Compound  Symmetry  System  Functional  Result
Sn₃Pt₁₂Ti  P4/mmm  -  r²SCAN  computed electronic band gap E_g with SOC included 0.00 eV
P-4m2 CdZnTe2(100) [zincblende (110)] on Fm-3m K2Pt(110)  -  -  r2SCAN+rVV10 with HSE06 band edges  valence band offset (CdZnTe₂ relative to K₂Pt) 0.42 eV; conduction band offset (CdZnTe₂ relative to K₂Pt) 0.13 eV
NiCr₃S₆O₂₄  R3  temperature: 300 K  r2SCAN+U  constant-volume heat capacity 2.12 MJ/(m³ K)
distrontium stannate (Sr₂SnO₄)  Cmce  -  r²SCAN  electron effective mass m* 0.41 m0
Ti6Cd2P  P-62m  -  PET-OMat-S (machine-learned potential)  VRH shear modulus G 31.94 GPa; VRH Young's modulus 86.68 GPa; stiffness matrix element C11 147.9 GPa; stiffness matrix element C12 77.07 GPa; stiffness matrix element C13 86.26 GPa; stiffness matrix element C33 116.7 GPa
Cs2KLa3Te6  C2/m  on the lattice of Cs2KAc3Te6  PBEsol  lowest optical-branch frequency at the BZ center (negative for an imaginary mode) 46.29 cm⁻¹; mean clamped-ion dielectric constant 6.057; direction-averaged n(0) 2.461
vysotskite (PdS)  P42/m  N on S's site  r2SCAN with HSE06 band edges  E(−/0) - E_VBM 0.79 eV; E_CBM - E(−/0) 0.06 eV
ZnHgSe₂  I4̄2d  point defect V_Zn, in the growth limit that most favours this defect  r2SCAN+rVV10 with HSE06 band edges  E_form (E_F at midgap) 1.23 eV
MgGeP₂(001)/tetragonal HfO₂(001)  -  -  r2SCAN+rVV10  interfacial work of separation 1.50 J m⁻²; smallest cross-interface atomic separation 1.86 Å; interfacial dipole -0.28 eV
Bi₂La₃Se  P3̄m1  -  r2SCAN+rVV10  Drude plasma energy ħΩ_p 2.80 eV; root-mean-square Fermi velocity 5.29 ×10⁵ m/s; ρλ 33.9 ×10⁻¹⁶ Ω m²; plasma frequency along the direction where it is lowest 2.15 eV; largest principal plasma frequency 3.07 eV; best-axis ρλ 28.4 ×10⁻¹⁶ Ω m²
CuHfF6  I4/mmm  -  r2SCAN+U  E_hull 39 meV/atom; crystal density 4.59 g/cm^3; formation energy E_f calculated with spin–orbit coupling (SOC) -3.221 eV per atom
γ-GaSe  R3m  -1% uniaxial strain along [1-100]  rVV10  lowest optical-branch frequency at the BZ center (negative for an imaginary mode) 54.52 cm⁻¹
CuLiHf₄  Cmmm  -  PBEsol  lowest optical-branch frequency at the BZ center (negative for an imaginary mode) 110.1 cm⁻¹
MgRbCsF₄  I4mm  -  HSE06  computed direct band gap 8.47 eV; computed electronic band gap E_g with SOC included 8.18 eV
Sr2TiVN4  P4mm  double counting: fixed, bands: pbesol, kelvin: 600  PBEsol+DMFT at 600 K with a fixed double counting  proportion of states on the magnetic ions at the poorer edge of the DMFT band gap, defined as 0 if the gap is absent or set by a broad band 0.00 %
chalcopyrite zinc germanium dinitride  -  -  r²SCAN  average phonon frequency of the Zn atoms 189 cm⁻¹; average phonon frequency of the Ge atoms 282 cm⁻¹; average phonon frequency of the N atoms 597 cm⁻¹
HfSc₃Ag₃Te₈  R3̄m  -  r2SCAN+rVV10  hydrostatic pressure coefficient of the energy gap -58.2 meV/GPa; computed derivative of the band gap with respect to ln V 2.93 eV; computed logarithmic volume derivative of the minimum direct bandgap 2.49 eV; bulk modulus of elasticity 50.3 GPa
SnCa₂K₃Cl₉  P3̄m1  -  r2SCAN+rVV10  nearest-neighbour bond length d(Ca–Cl) 2.64 Å; nearest-neighbour bond length d(Sn–Cl) 2.78 Å; nearest-neighbour bond length d(K–Cl) 3.39 Å
VTl₃Li₃Cl₈  R3̄m  -  r2SCAN+U+rVV10  magnetic moment on the vanadium atom 2.52 μ_B
low-temperature Ir₂LaSi₂  -  -  r²SCAN  ΔE_f -1.12 eV per atom
(112̄3)-oriented ZnRh₃Sr₂ surface  R3̄m  -  r²SCAN  workfunction 3.05 eV
AuLaBaS₃  Pnma  -  r2SCAN+rVV10  gold 5d band centre (filled states only, valence band top at zero) -3.89 eV; S 3p orbital occupancy per atom 4.9; sulfur 3p band centre (filled states only, valence band top at zero) -2.39 eV
Sc₅AsSe₅  C2/m  -  r²SCAN  small-sphere absorption in water over the 400–700 nm range 7.0 μm²/μm³; small-sphere absorption in water over the 700–1350 nm range 16 μm²/μm³
Ca₂TlNaCl₆  R3  -  r2SCAN+rVV10  electron DOS effective mass 0.97 m0; CB effective density of states at 300 K 2.4e+19 per cm³; energy separation to the next conduction band 1.28 eV; hole effective mass 3.8 m0; hole density-of-states effective mass 5.4 m0; N_v at 300 K 3.2e+20 per cm³